Calculated properties

| Crystal | Symmetry | System | Functional | Result | experimental value |
|---|---|---|---|---|---|
| Fe$_{4}$Ir | #87 | ε_[110] = +1%, uniaxial | SevenNet-0 (machine-learned potential) | lowest optical phonon at the zone centre (negative if imaginary) 112.0 cm⁻¹ | - |
| AgGeSb | #216 | - | PET-OMAD-S (machine-learned potential) | lowest optical phonon at the zone centre (negative if imaginary) 59.15 cm⁻¹ | - |
| LaTiFe$_{2}$Ge$_{2}$ | #164 | - | SevenNet-l3i5 (machine-learned potential) | lowest optical phonon at the zone centre (negative if imaginary) 63.32 cm⁻¹ | - |
| MnPt$_{5}$ | #65 | - | PET-OMat-S (machine-learned potential) | lowest optical phonon at the zone centre (negative if imaginary) 88.85 cm⁻¹ | - |
| BaSe$_{2}$S | #113 | ε_[100] = -2%, uniaxial | PBEsol | lowest optical phonon at the zone centre (negative if imaginary) 63.96 cm⁻¹ | - |
| rutile-type ZrO2 | P42/mnm | +3% biaxial strain in the (001) plane | r2SCAN | lowest optical phonon at the zone centre (negative if imaginary) 123.4 cm⁻¹; mean lattice thermal conductivity at 300 K 11.95 W/(m K); lattice thermal conductivity across the c axis at 300 K 9.276 W/(m K); lattice thermal conductivity along the c axis at 300 K 17.29 W/(m K); mean lattice thermal conductivity at 300 K with a single isotope of each element 12.07 W/(m K) | unstrained ZrO2 (phase not stated): thermal conductivity = 2 W/(m K) (typical value), thermal conductivity = 0.0209 W/(cm K), thermal conductivity = 2 W/(m K) (ceramic, stabilised) |
| CsK$_{2}$I$_{3}$ | #164 | - | vdW-DF2 | lowest optical phonon at the zone centre (negative if imaginary) 39.67 cm⁻¹ | - |
| Hf$_{2}$PtSe$_{3}$STe$_{2}$ | #8 | +3% (001) biaxial strain, out-of-plane dimension fixed | SevenNet-l3i5+D3(BJ) (machine-learned potential) | lowest optical phonon at the zone centre (negative if imaginary) 38.69 cm⁻¹ | - |
| Ga$_{4}$AlP$_{3}$As$_{2}$ | #44 | - | PBEsol | lowest optical phonon at the zone centre (negative if imaginary) 67.97 cm⁻¹ | - |
| BaTiSe$_{3}$ | #99 | - | MACE-MPA-0 (machine-learned potential) | lowest optical phonon at the zone centre (negative if imaginary) -42.72 cm⁻¹ | - |
| Sr$_{3}$NF$_{3}$ | #11 | at the lattice parameters of Ba$_{3}$NF$_{3}$ | PET-MAD-S 1.6 (machine-learned potential) | lowest optical phonon at the zone centre (negative if imaginary) -53.34 cm⁻¹ | - |
| Ca2Y2Au3 | R-3m | - | PET-MAD-S 1.6 (machine-learned potential) | lowest optical phonon at the zone centre (negative if imaginary) 53.04 cm⁻¹ | - |